Calculated properties

crystal  space group  functional  result
HgCdS2  No. 33  r²SCAN+rVV10  unit cell volume 405.1 Å³; number of formula units Z 4
Y2Cu6B  No. 225  vdW-DF2  unit cell volume 593.3 Å³; number of formula units Z 4
Al4Si3O12  P21212  r²SCAN  unit cell volume (38 atoms) 344.3 Å³
CaZnPH  No. 156  HSE  unit cell volume (4 atoms) 64.40 Å³
Sr2OTe  No. 129  r²SCAN+rVV10  unit cell volume 214.4 Å³; number of formula units Z 2
Ba3Gd2Sc2O9  R32  r²SCAN  unit cell volume (hexagonal axes) 759.8 Å³; number of formula units Z 3; volume per atom 15.83 Å³
La2W4Si3GeC2  No. 107  PET-OMAD-S (machine-learned potential)  unit cell volume (24 atoms) 389.9 Å³; volume per atom 16.25 Å³
TaNb2ReS8  No. 44  r²SCAN+rVV10  unit cell volume (24 atoms) 451.2 Å³
Fe5Co6Al  No. 71  GGA-PBEsol  unit cell volume (Z = 2) 265.1 Å³
BaYO(BO3)  No. 152  r²SCAN  unit cell volume (Z = 9) 916.7 Å³; volume per atom 14.55 Å³
Ta3NbZn12  No. 187  GGA-PBEsol  unit cell volume (16 atoms) 243.1 Å³
Ta3Te2  No. 139  r²SCAN+rVV10  unit cell volume (Z = 2) 223.4 Å³; volume per atom 22.34 Å³